Calculated properties

crystal & symmetry & method & remark & total magnetic moment per atom [μB/atom] \\
\hline
double perovskite Cs2NaYI6 & Fm-3m & DFT-r2SCAN & - & 0.00 \\
Cs2GeI4Br2 & I4/mmm & r2SCAN+rVV10 & - & 0.00 \\
ThC8 & Pmmm & r2SCAN+rVV10 & - & 0.00 \\
Ga & Fm-3m & r2SCAN+rVV10 & - & 0.00 \\
Pb2GeI2Cl4 & I4/mmm & r2SCAN+rVV10 & - & 0.00 \\
ordered TlBr0.5Cl0.5 & Fd-3m & r2SCAN+rVV10 & - & 0.00 \\
SrVOF4 & Fdd2 & PBE+U & - & 0.14 \\
CsCu2Cl3 & Cmcm & HSEsol & - & 0.00 \\
Tl2Pd3AuSe6 & P-3m1 & r2SCAN+rVV10 & - & 0.00 \\
SnMoO4 & Cc & DFT-r2SCAN & - & 0.00 \\
Li2PtAs2 & P2_1/c & r2SCAN+rVV10 & - & 0.00 \\
Li5Ga2Al3O10 & R3m & DFT-r2SCAN & - & 0.00 \\
Ir2ZnAl & P4/mmm & DFT-r2SCAN & - & 0.00 \\
KAuS & P-6m2 & HSEsol & - & 0.00 \\
PbSnO3 & Imma & DFT-r2SCAN & - & 0.00 \\
KIO4 & I4_1/amd & DFT-r2SCAN & - & 0.00 \\
Ti3ZnGa6 & Cmmm & DFT-r2SCAN & - & 0.00 \\
TbRhBi & F-43m & DFT-r2SCAN & 4f moments left out & 0.00 \\
ScV2Ga4 & I4/mmm & DFT-PBE & - & 0.00 \\
LiMg2Mn2Te5 & C2 & DFT-r2SCAN & - & 0.90 \\
ZrVCrGa & F-43m & r2SCAN+rVV10 & - & 0.00 \\
Mg2Si & Pnma & DFT-r2SCAN & - & 0.00 \\
HfIrSi & Pnma & DFT-PBE & - & 0.00 \\
FeCoPt2 & P4/mmm & r2SCAN+rVV10 & - & 1.50 \\